Simulation summary

Formula & Space group & Theory & Plasma frequency [eV] & Rms Fermi velocity [×10⁵ m/s] & Resistivity times mean free path [×10⁻¹⁶ Ω m²] & Lowest plasma frequency [eV] & Highest plasma frequency [eV] & Resistivity times mean free path along best axis [×10⁻¹⁶ Ω m²] \\
\hline
Y3ScPt12 & P4/mmm & r²SCAN & 4.27 & 3.95 & 12.3 & 3.76 & 4.51 & 11.1 \\
Hf2PdZn3 & Fmmm & r²SCAN & 4.54 & 4.22 & 10.8 & 3.19 & 6.14 & 6.05 \\